Computed values

Ca4MgS2Te3 in Imm2, no. 44
functional: HISS
remark: doubtful: the cell and its end members may not have kept one structure
energy relative to the composition-weighted average of Ca4MgS5 and Ca4MgTe5 in their Immm forms: 62.52 meV atom⁻¹